DFT results

According to r²SCAN, LaPt$_2$Ge in Pnma has a CIE 1976 lightness of 78, a CIELAB a* of -1, a b* value of 5 and a CIELAB chroma C* of 5.
At the r2SCAN+U level, Co$_2$O(AsO$_4$) in Pnnm shows a density-of-states mass of conduction electrons of 3.4 mₑ, a N$_C$ (300 K) of 1.6e+20 per cm³, an E(next same-spin CB) − E(lowest CB) of 0.31 eV, a hole mass of 1.2 mₑ, a valence-band density-of-states effective mass of 3.1 mₑ and an effective DOS N$_v$ (T = 300 K) of 1.4e+20 per cm³.